Simulation summary

We ran DFT-PBE on ZnCd₃Se₂Te₂ (No. 8) and found that its unit-cell volume is 498.1 Å³ and its number of formula units Z is 2.
When Ga₂Sc₃YN₆ (No. 25) is calculated with PET-MAD-S 1.6+D3(BJ) (machine-learned potential), the unit-cell volume (Z = 1) is 134.7 Å³.
We ran r2SCAN+rVV10 on NaK₂OI (No. 63) and found that its cell volume (20 atoms) is 592.0 Å³ and its volume per atom is 29.60 Å³.
When GaNiAuTi (No. 216) is calculated with PET-OMat-S (machine-learned potential), the unit cell volume (16 atoms) is 239.3 Å³.
We ran DFT (r2SCAN) on PtNi₆Ge (No. 123) and found that its unit cell volume (Z = 1) is 91.76 Å³.
When InBP2 (P-4m2) is calculated with PET-MAD-S 1.6 (machine-learned potential), the unit cell volume (4 atoms) is 71.23 Å³ and the volume per atom is 17.81 Å³.
We ran DFT (r2SCAN) on Hg₇SeSTe₅ (No. 8) and found that its unit cell volume is 929.2 Å³ and its number of atoms in the cell is 28.
When Be₃Al₂Si₆O₁₈ beryl is calculated with BLYP, the volume of the conventional unit cell is 703.5 Å³ and the number of formula units Z is 2.
We ran DFT (r2SCAN) on TaScCa₂O₆ (No. 14) and found that its cell volume (Z = 2) is 243.8 Å³ and its volume per atom is 12.19 Å³.
When SrBaNBr (No. 166) is calculated with r2SCAN+rVV10, the unit cell volume (hexagonal axes, Z = 6) is 632.2 Å³ and the volume per atom is 26.34 Å³.
We ran DFT (r2SCAN) on RaF2 (Fm-3m) and found that its unit-cell volume (12 atoms) is 261.0 Å³.
We ran DFT-PBEsol on BePb3Te3S (R3m) and found that its conventional cell volume (hexagonal axes, 24 atoms) is 792.8 Å³.
We ran DFT-PBEsol on Mg6OsS6O2 (I4/mmm) and found that its conventional cell volume (Z = 2) is 499.3 Å³.
When Cd₃SeTe₂ (No. 15) is calculated with MACE-MPA-0 (machine-learned potential), the volume of the conventional unit cell (Z = 4) is 668.0 Å³.
When Cs2GeF2Cl4 (I4/mmm) is calculated with hybrid DFT (HSE06), the conventional cell volume (18 atoms) is 537.1 Å³.
When Y₂O₂Se (yttrium oxyselenide) (No. 164) is calculated with DFT-PBE, the cell volume V is 87.51 Å³ and the number of formula units Z is 1.